First-principles data

Mg2SnBi in P4/mmm / r2SCAN+rVV10 / resistivity times mean free path along worst axis: 11.4 ×10⁻¹⁶ Ω m²
Nd2AuP2O in #12, (20-1) facet, P-terminated, with Au beneath / DFT-r2SCAN / work function: 4.8 eV
C12H16N2O12 in P-1 / r2SCAN+rVV10 / electrons per atom (filled shells, C 2p): 2.3 / band centre from the valence band top (filled shells, C 2p): -5.43 eV / electrons per atom (filled shells, H 1s): 0.5 / band centre from the valence band top (filled shells, H 1s): -6.10 eV / electrons per atom (filled shells, O 2p): 4.7 / band centre from the valence band top (filled shells, O 2p): -3.60 eV
Ba3SnP3 in #14 / r2SCAN and r2SCAN+rVV10 / highest polar longitudinal frequency: 339 cm-1